First-principles data

r2SCAN predicts that a-Ge–Si–Te–Se (16 at.% Ge, 44 at.% Si, 14 at.% Te and 26 at.% Se) (remark: a learned potential made the glass) has a static dielectric constant of 13.439.